DFT results

When rubidium lithium cadmium telluride (RbLiCdTe₂) [#119] is calculated with r²SCAN+rVV10, the rigidity modulus is 12 GPa and the Young's modulus E is 30 GPa.
We ran r2SCAN on CuBaSi₂P₃ [#11] (for T = 300 K) and found that its frequency at 50% cumulative lattice thermal conductivity is 45 cm⁻¹ and its frequency at 90% cumulative lattice thermal conductivity is 188 cm⁻¹.
When a neutral N interstitial in Fe4CoPd2Ni [P4/mmm] (32-atom cell, from the pure elements) is calculated with r2SCAN, the formation energy is -0.23 eV.
When amorphous La55Al40Ta5 oxide is calculated with r²SCAN+rVV10 (remark: a learned potential made the glass), the minimum thermal conductivity at 300 K (Cahill-Pohl model) is 0.84 W m⁻¹ K⁻¹, the high-temperature k_min from the Cahill model is 0.93 W m⁻¹ K⁻¹, the longitudinal sound velocity is 4.95 km s⁻¹ and the transverse sound velocity is 2.51 km s⁻¹.
We ran r²SCAN with HSE06 band edges on CoZr on amorphous HfO2 (remark: a learned potential made the glass; doubtful) and found that its hole barrier height is 4.42 eV.
When tetragonal copper nitroprusside (CuFeC₅N₆O) ((001) in-plane biaxial strain of +1.2%) is calculated with SevenNet-l3i5+D3(BJ) (machine-learned potential) (remark: doubtful: it relaxed to a cell whose proportions differ from the given one's by over 8%), the minimum optical phonon frequency ω_min at the Γ point (imaginary modes negative) is 55.47 cm⁻¹.
We ran HISS on the Mn-Ag compound Mn₃Ag₂ [#139] and found that its theoretical band-gap energy is 0.00 eV.
We ran r2SCAN on Sn2Cd6Se6TeS [Imm2] and found that its ΔH_f is -0.55 eV atom⁻¹.
When MgAuAgIn [F-43m] is calculated with MS-B86bl, the theoretical band-gap energy is 0.00 eV.
When iron niobium oxide (Fe₂Nb₂O₇) [#12] is calculated with r²SCAN+U, the electron m* at 15° relative to [10−1] is 2.1 m_0, the electron m* at 2° relative to [101] is 2.2 m_0 and the electron effective mass along b is 2.6 m_0.
We ran HSE06 on sarcopside-type Fe₃P₂O₈ and found that its ion-clamped dielectric constant is 3.01, its refractive index n is 1.73, its linear birefringence is 0.068, its sub-gap reflectivity R is 0.072 and its electronic part of the polarisability (α_el) is 14.5 Å³ per formula unit. Experiment gives Fe3P2O8 (P21/c) a refractive index of 1.728 (sarcopside, at 589 nm, middle principal value, natural mineral).
We ran r2SCAN on Sc₆GeSi₂S₃ [#12] and found that its scandium 3d density of states at the Fermi energy per eV per scandium atom is 0.29, its germanium 4s density of states at the Fermi energy per eV per germanium atom is 0.001, its germanium 4p density of states at the Fermi energy per eV per germanium atom is 0.29, its silicon 3p density of states at the Fermi energy per eV per silicon atom is 0.28 and its sulfur 3p density of states at the Fermi energy per eV per sulfur atom is 0.045.